PBE predicts that Li2MgIrSi (R3m) has a cell volume V (hexagonal axes, 15 atoms) of 215.7 Å³ and a volume per atom of 14.38 Å³.
PBEsol predicts that Pd$_{3}$PtGeSi$_{3}$ (Pm, No. 6) has a cell volume V of 119.7 Å³, a number of atoms in the cell of 8 and a volume per atom of 14.96 Å³.
r2SCAN0 gives ceria (CeO$_{2}$) (Fm$\bar{3}$m, No. 225) a cell volume V (Z = 4) of 156.5 Å³.
r2SCAN+rVV10 gives Li(NH3)At (P21) a cell volume V of 203.0 Å³ and a number of atoms in the cell of 12.
EAM (force field) gives Au$_{2}$AgPd$_{6}$Mg$_{3}$ (C2/m, No. 12) a cell volume V of 398.2 Å³, a number of atoms in the cell of 24 and a volume per atom of 16.59 Å³.
PBEsol gives Ga$_{4}$Sb$_{3}$Bi (Pmm2, No. 25) a cell volume V of 234.4 Å³ and a number of formula units Z of 1.
r2SCAN gives Ti2GeSi (P21/m) a cell volume V of 122.7 Å³ and a number of formula units Z of 2.
HISS gives ZnTi$_{2}$N (Cmcm, No. 63) a cell volume V of 198.6 Å³, a number of atoms in the cell of 16 and a volume per atom of 12.41 Å³.
PBEsol gives IrInS (Pmn21) a cell volume V of 107.7 Å³ and a number of atoms in the cell of 6.
r2SCANh predicts that Lu12AuTa3O26(O2) (P2) has a cell volume V (Z = 1) of 566.7 Å³.
r2SCAN+rVV10 predicts that ZnBaBr$_{4}$ (P2$_{1}$2$_{1}$2$_{1}$, No. 19) has a cell volume V (24 atoms) of 798.5 Å³.
PBEsol predicts that AlB2N2Sb (Cm) has a cell volume V (12 atoms) of 179.1 Å³ and a volume per atom of 14.93 Å³.